First-principles data

formula	space group	functional	remark	result
Ca₂Cu₃Si	Cm	DFT (r2SCAN)	-	conventional cell volume (Z = 2) 219.4 Å³; volume per atom 18.28 Å³
Ca₃AlAs₃	Pnma	DFT (r2SCAN)	-	conventional cell volume (28 atoms) 687.1 Å³
PNO	Cc	hybrid DFT (HSE06)	-	conventional cell volume 153.3 Å³; number of atoms in the cell 12
La₂Cu₂Ag	P4/mbm	DFT-PBE	-	conventional cell volume (Z = 2) 237.5 Å³
LaRhPtSi₂	P4/nmm	HSE03	-	conventional cell volume 177.1 Å³; number of atoms in the cell 10
orthorhombic CsSnBr3	Pnma	PET-OMAD-S+D3(BJ) (machine-learned potential)	-	conventional cell volume 653.2 Å³; number of formula units Z 4; volume per atom 32.66 Å³
CsB₃S₅	P1	PET-OMat-S (machine-learned potential)	-	conventional cell volume 222.6 Å³; number of atoms in the cell 9
Sb₆TeSe₃	Pm	SOGGA	-	conventional cell volume 273.3 Å³; number of atoms in the cell 10; volume per atom 27.33 Å³
Gd₃CSb	Pm-3m	DFT-PBE	-	conventional cell volume (Z = 1) 119.8 Å³; volume per atom 23.97 Å³
CsZn₄P₃	R-3m	DFT-PBEsol	-	conventional cell volume (hexagonal axes, Z = 3) 497.8 Å³
La6Sn3N2	I4/mmm	DFT-PBEsol	-	conventional cell volume 631.0 Å³; number of atoms in the cell 22
wurtzite-derived beta-CuGaO₂	-	SevenNet-0+D3(BJ) (machine-learned potential)	-	conventional cell volume 190.3 Å³; number of formula units Z 4; volume per atom 11.89 Å³
AlGa₃Sb₄	P-43m	PBE+D4	-	conventional cell volume (8 atoms) 231.5 Å³
CdZnSeTe	P3m1	DFT-PBEsol	-	conventional cell volume (4 atoms) 112.3 Å³
KLaHfTiO6	F-43m	MACE-MPA-0 (machine-learned potential)	-	conventional cell volume 520.3 Å³; number of formula units Z 4; volume per atom 13.01 Å³
Cd₆Co	R-3	HSE12s	doubtful	conventional cell volume (hexagonal axes, 21 atoms) 435.6 Å³